LDA gives Al2 Cu3 Y1 (#65) (remark: doubtful: it includes the strain energy of another functional's geometry) a heat of formation of -0.43 eV per atom.
HSE06 gives an oxygen vacancy defect (Vac_O) in Li2 O13 Ti6 (#12) (site 4i at 0.16 0 0.9) (remark: further charges may be stable) a trap level E_t − E_v (+2/+1) of 3.75 eV and a trap depth E_c − E_t (+2/+1) of 0.88 eV.
r2SCAN+U predicts that Ba2 Co1 La2 O12 Te2 (#148) has a Weiss temperature of -33 K.
r²SCAN predicts that GdBe2B4O8(BO3) (Pna21) has a zz component of the Gd electric-field-gradient tensor in its principal axis system of -15.8 ×10²¹ V/m², an EFG asymmetry (Gd) of 0.97, an absolute value of eQV_zz/h at the gadolinium nucleus of 484 MHz and a highest-frequency Gd NQR line of 278 MHz.
r²SCAN predicts that C2 N1 Zr3 (#139) has a G-modulus of 184 GPa, a modulus of elasticity in tension of 441 GPa, a Poisson ratio (ν) of 0.20, a volumetric mass density of 6.77 g cm⁻³, a bulk modulus under hydrostatic loading of 243 GPa and a Ranganathan–Ostoja-Starzewski anisotropy index of 0.02.
r2SCAN+rVV10 shifted to the HSE06 gap gives C13H9BF2N2O (#9) a static index of refraction (electronic only) of 1.99, a clamped-ion dielectric permittivity ε(∞) of 3.96, an optical constant n at 589 nm of 2.47, a birefringence in the long-wavelength limit of 0.616, a birefringence at 589 nm of 1.198 and a threshold energy for direct absorption of 1 per micrometer of 2.34 eV.
r²SCAN gives Nb1 Ru2 Zr1 (#123) an unscreened intraband plasma energy of 4.93 eV, a smallest eigenvalue of the unscreened plasma frequency tensor of 4.69 eV, a lowest plasmon energy of 11.42 eV, a solar absorptance of an opaque sample of 42 %, a visible light transmittance of a 10 nm film of 16 % and a width of the energy range where the principal components of Re ε differ in sign of 0.00 eV.
r2SCAN+rVV10 gives the Hg3 Mg1 Te4 (110) surface (#31) (HgTe termination above HgTe, HgTe and MgTe, from the bulk band edges) a VBM depth below vacuum of 5.31 eV.
In experiments on Bi4Ge3O12 (I-43d), the linear thermal expansion coefficient is 7 10⁻⁶/K and the Grüneisen parameter is 1.18 (298 K). r²SCAN gives eulytine-type Bi4Ge3O12 a direction-averaged coefficient of linear thermal expansion (CLTE) at 300 K of 7.1 10⁻⁶/K, a mean CLTE, 300 K to 1000 K of 8.1 10⁻⁶/K, a direction-averaged linear thermal expansivity at 300 K from a full quasi-harmonic calculation of 7.4 10⁻⁶/K, a Gruneisen constant at 300 K of 0.57, an isochoric temperature derivative of pressure at 300 K of 1.2 MPa/K and a relative volume increase due to zero-point motion of 0.51 % of volume.
r2SCAN+rVV10 with HSE06 band edges gives rhombohedral Sr2NBr(10-11)/cubic Si(100) a valence-band offset (Sr2NBr minus Si) of -0.886 eV and a conduction-band offset (Sr2NBr minus Si) of 0.877 eV.
r²SCAN predicts that C7H8Cl3N (#14) has a r2SCAN gap without SOC of 3.01 eV.
r²SCAN predicts that the Gd3 Mg1 O1 (221) surface (#221) has a surface energy per unit area of 1.00 J m⁻².